Calculated properties

Sr2CaPt4Zn3 [P-4m2] by DFT (r2SCAN) → reflectance at 450 nm 42 %, reflectance at 550 nm 54 %, reflectance at 633 nm 55 %, reflectance at 650 nm 56 %
SrPdAg [Cmcm] by DFT (r2SCAN) → reflectance at 450 nm 37 %, reflectance at 550 nm 52 %, reflectance at 633 nm 59 %, reflectance at 650 nm 60 %